A Pt atom occupying a W lattice site in BaWO$_{4}$ (barium tungstate) (C2/c) (1/4 substitution) was studied in r2SCAN+SOC, where its substitution energy equals 10.8 eV.

ThCu$_{5}$Sn (Pnma) was studied in r2SCAN, where its resistivity times mean free path along worst axis equals 59.8 ×10⁻¹⁶ Ω m².

Interstitial Mg in Mg3TeO6 (R-3) was studied in r2SCAN with HSE06 band edges (remark: further charges may be stable), where its transition level above valence band (+2/+1) equals 4.16 eV, its transition level below conduction band (+2/+1) equals 0.94 eV, its transition level above valence band (+1/0) equals 4.16 eV and its transition level below conduction band (+1/0) equals 0.94 eV.

Within r2SCAN, Ti$_{2}$CuZn (P4/mmm) is found to have an interband ε2 (3 eV) of 13 and an interband ε2 (5 eV) of 7.1.

BaIrP (P2$_{1}$3) was studied in r2SCAN, where its interband ε2 (0.5 eV) equals 21, its interband ε2 (0.75 eV) equals 18, its interband ε2 (1 eV) equals 19, its interband ε2 (1.25 eV) equals 21, its interband ε2 (1.5 eV) equals 15 and its interband ε2 (2 eV) equals 10.

SrRhO3 (Cmcm) was studied in r2SCAN, where its elastic constant (C11) equals 355 GPa, its elastic constant (C12) equals 94.7 GPa, its elastic constant (C13) equals 77.5 GPa, its elastic constant (C22) equals 215 GPa, its elastic constant (C23) equals 133 GPa and its elastic constant (C33) equals 334 GPa.

Ta$_{2}$Se (P4/nmm) was studied in r2SCAN+rVV10, where its mean phonon frequency (Ta) equals 136 cm-1 and its mean phonon frequency (Se) equals 164 cm-1.

Within r2SCAN+rVV10 shifted to the HSE06 gap, rhombohedral AsBr6KLi2 (No. 148) is found to have an onset of direct absorption at 1 per μm of 4.08 eV, a computed onset above band gap of 0.10 eV, an onset of direct absorption at 10 per μm of 4.08 eV, a direct absorption at 589 nm of 0.00 per μm and an efficiency of an ideal solar cell 0.5 μm thick by direct absorption of 0.0 %.

The (100) surface plane of Al$_{6}$AsSb$_{5}$ (C2) (19.3 Å thick layer) was studied in mBEEF, where its surface electron affinity equals 4.3 eV.

Within r2SCAN+U, Ca$_{2}$FeIrO$_{6}$ (P2$_{1}$/c) is found to have an electrons per atom (filled shells, Fe 3d) of 5.7, a band centre from the valence band top (filled shells, Fe 3d) of -6.53 eV, an electrons per atom (filled shells, Ir 5d) of 6.4, a band centre from the valence band top (filled shells, Ir 5d) of -4.58 eV, an electrons per atom (filled shells, O 2p) of 5.1 and a band centre from the valence band top (filled shells, O 2p) of -3.71 eV.

Within r2SCAN+rVV10, K$_{2}$AcPuTe$_{4}$ (P2/m) is found to have an energy above hull of 8 meV/atom, a cohesive energy of 4.03 eV/atom, a density of 5.68 g/cm³ and a formation energy with spin-orbit coupling of -1.582 eV/atom.

Within HSE06, Cs$_{2}$SrSn$_{2}$Se$_{2}$S$_{2}$ (C2/m) is found to have a computed band gap of 1.6 eV.